Simulation summary

- ScInSnCl6 in No. 149: r2SCAN+rVV10 cell volume V 270.9 Å³, number of formula units Z 1, volume per atom 30.10 Å³
- Ce6TaO12 in No. 148: r2SCAN+U unit cell volume (hexagonal axes) 870.4 Å³, number of atoms in the cell 57
- CoNiB2 in No. 38: PBEsol unit-cell volume (8 atoms) 61.65 Å³, volume per atom 7.706 Å³
- Zr2AgAuZn2 in No. 187: SOGGA unit cell volume (6 atoms) 102.2 Å³, volume per atom 17.04 Å³
- Nb4W2NiTl2 in No. 139: r2SCAN volume of the conventional unit cell 336.8 Å³, number of atoms in the cell 18
- cubic Ca3NAs: PBEsol unit cell volume 104.5 Å³, number of formula units Z 1, volume per atom 20.90 Å³
- C in Fd-3m: BLYP cell volume (8 atoms) 48.03 Å³
- 4H-elemental silver: SCC-DFTB (tight binding) unit cell volume (4 atoms) 77.11 Å³
- Y2Mo4O15 in No. 14: PBE+U unit cell volume 703.1 Å³, number of formula units Z 2
- LuFeC2 in No. 38: r2SCAN conventional cell volume 92.40 Å³, number of atoms in the cell 8
- Ba3SrAu6 in Amm2: r2SCAN volume of the conventional unit cell 600.6 Å³, number of formula units Z 2
- C9H10O2 in P21: r2SCAN+rVV10 volume of the unit cell 369.6 Å³, number of atoms in the cell 42
- RuCo3Rh in No. 160: PET-OMat-S (machine-learned potential) volume of the unit cell (hexagonal axes) 185.0 Å³, number of formula units Z 3
- ScSbO3 in No. 160: r2SCAN unit cell volume (hexagonal axes) 221.8 Å³, number of formula units Z 3
- TaOBr3 (tantalum(V) oxybromide) in No. 11: r2SCAN unit cell volume 305.6 Å³, number of formula units Z 2
- rock-salt tin(II) selenide in No. 225: LDA volume of the unit cell 204.1 Å³, number of formula units Z 4